Compound  Symmetry  Case  Functional  Median v$_{g}$ of heat-carrying phonons along the κ$_{max}$ direction [km/s]  Median lifetime of heat-carrying phonons along the direction of highest thermal conductivity [ps]
Cl$_{3}$Gd$_{2}$N  #60  for T = 300 K  r2SCAN  2.3  2.0